DFT results

bcc antimony
functional: DFT (PBE)
cell volume V (2 atoms): 54.40 Å³
volume per atom: 27.20 Å³

CaS2 [I4/mcm]
functional: rMS-RPBEl
unit cell volume: 263.8 Å³
number of formula units Z: 4
volume per atom: 21.99 Å³

Rb4TiVF10 [C2/m]
functional: DFT (PBEsol)
cell volume V: 584.3 Å³
number of formula units Z: 2
volume per atom: 18.26 Å³

bixbyite-type vanadium trioxide
functional: CHGNet 0.3.0 (machine-learned potential)
cell volume: 882.6 Å³
number of atoms in the cell: 80

Zn₂AuMn [P4/mmm, no. 123]
functional: PET-OMat-S (machine-learned potential)
unit cell volume (4 atoms): 59.71 Å³
volume per atom: 14.93 Å³

NiBaF₅ [Immm, no. 71]
functional: r²SCAN+U
unit cell volume (Z = 2): 188.3 Å³

Cu₃Bi₄AgO₄Se₄ [P-42m, no. 111]
functional: r²SCAN+rVV10
unit cell volume: 280.0 Å³
number of formula units Z: 1

LiRhAl2 [Fm-3m]
functional: DFT (PBEsol)
unit-cell volume: 216.2 Å³
number of atoms in the cell: 16

RhNi₅Sc₂B₄ [Cmmm, no. 65]
functional: optB88-vdW
unit cell volume: 261.9 Å³
number of formula units Z: 2
volume per atom: 10.91 Å³

CSi₂ [P2/m, no. 10]
functional: DFT-LDA
conventional cell volume: 150.0 Å³
number of formula units Z: 4

silicon diselenide [I4/mcm, no. 140]
functional: rev-vdW-DF2
conventional cell volume: 357.5 Å³
number of formula units Z: 4

Ni₄Na₃K₃O₈ [P1, no. 1]
functional: r2SCAN meta-GGA
unit cell volume: 268.0 Å³
number of atoms in the cell: 18